In<sub>2</sub>BiTe [R-3m]; r²SCAN+rVV10; energy above hull (E<sub>hull</sub>): 48 meV atom⁻¹; E<sub>coh</sub>: 2.78 eV per atom; DOS at the Fermi level: 0.35 per eV per atom; γ<sub>band</sub>: 3.32 mJ/(mol K²); volumetric mass density: 7.90 g/cc; formation energy E<sub>f</sub> calculated with spin–orbit coupling (SOC): -0.200 eV per atom
Y6AuTe2 [Pnma]; r²SCAN+rVV10; energy above hull (E<sub>hull</sub>): 0.0 meV atom⁻¹; E<sub>coh</sub>: 4.83 eV per atom; DOS at the Fermi level: 0.63 per eV per atom; γ<sub>band</sub>: 13.32 mJ/(mol K²); volumetric mass density: 6.39 g/cc; formation energy E<sub>f</sub> calculated with spin–orbit coupling (SOC): -0.963 eV per atom
La3Mn4Sn4 [Immm]; r2SCAN; energy above hull (E<sub>hull</sub>): 0.0 meV atom⁻¹; E<sub>coh</sub>: 3.99 eV per atom; DOS at the Fermi level: 0.49 per eV per atom; γ<sub>band</sub>: 12.6 mJ/(mol K²); volumetric mass density: 6.76 g/cc; formation energy E<sub>f</sub> calculated with spin–orbit coupling (SOC): -0.562 eV per atom
Ba<sub>2</sub>Cu<sub>6</sub>As<sub>5</sub> [I4/mmm]; r2SCAN; energy above hull (E<sub>hull</sub>): 25 meV atom⁻¹; E<sub>coh</sub>: 3.69 eV per atom; DOS at the Fermi level: 0.43 per eV per atom; γ<sub>band</sub>: 13.1 mJ/(mol K²); volumetric mass density: 6.71 g/cc
CaPt4In [F-43m]; r2SCAN; energy above hull (E<sub>hull</sub>): 41 meV atom⁻¹; E<sub>coh</sub>: 5.27 eV per atom; DOS at the Fermi level: 0.35 per eV per atom; γ<sub>band</sub>: 4.92 mJ/(mol K²); volumetric mass density: 14.19 g/cc; formation energy E<sub>f</sub> calculated with spin–orbit coupling (SOC): -0.704 eV per atom
Y<sub>2</sub>Ni<sub>4</sub>AuGe<sub>3</sub> [P-4m2]; r2SCAN; energy above hull (E<sub>hull</sub>): 79 meV atom⁻¹; E<sub>coh</sub>: 4.80 eV per atom; DOS at the Fermi level: 0.65 per eV per atom; γ<sub>band</sub>: 15.4 mJ/(mol K²); volumetric mass density: 8.47 g/cc; formation energy E<sub>f</sub> calculated with spin–orbit coupling (SOC): -0.618 eV per atom
NbFeCoZn [F-43m]; r2SCAN; energy above hull (E<sub>hull</sub>): 144 meV atom⁻¹; E<sub>coh</sub>: 4.38 eV per atom; DOS at the Fermi level: 0.45 per eV per atom; γ<sub>band</sub>: 4.20 mJ/(mol K²); volumetric mass density: 8.57 g/cc
ZrNbNi [P21/m]; r2SCAN; energy above hull (E<sub>hull</sub>): 84 meV atom⁻¹; E<sub>coh</sub>: 5.81 eV per atom; DOS at the Fermi level: 0.60 per eV per atom; γ<sub>band</sub>: 4.23 mJ/(mol K²); volumetric mass density: 7.82 g/cc